Computed values

According to r2SCAN+rVV10, Y5BiSe4 [C2/m] has a Drude plasma frequency of 4.09 eV, a root mean square (RMS) electron velocity on the Fermi surface of 5.80 ×10⁵ m/s, a bulk resistivity × electron mean free path of 18.1 ×10⁻¹⁶ Ω m², a minimum unscreened plasma frequency of 3.49 eV, a maximum plasma frequency of 4.61 eV and a ρ × λ (best axis) of 14.9 ×10⁻¹⁶ Ω m².
According to r2SCAN meta-GGA, SrEuHf2O6 [Cmmm] has a magnitude of the Eu spin magnetic moment with spin-orbit coupling of 6.76 μ_B.
At the r2SCAN + SOC level, RbInO2 [R-3m] shows a valence-band spin-splitting energy of 0.00 meV, a spin-splitting parameter α of the valence band of 0.00 eV Å, a spin-orbit-induced spin splitting in the conduction band of 0.00 meV and a spin-splitting coefficient α for conduction electrons of 0.00 eV Å.
According to r2SCAN meta-GGA, BaAu2In2 [C2/m] has a Drude plasma frequency of 4.75 eV, a root mean square (RMS) electron velocity on the Fermi surface of 6.71 ×10⁵ m/s, a bulk resistivity × electron mean free path of 17.0 ×10⁻¹⁶ Ω m², a minimum unscreened plasma frequency of 4.37 eV, a maximum plasma frequency of 4.97 eV and a ρ × λ (best axis) of 15.6 ×10⁻¹⁶ Ω m².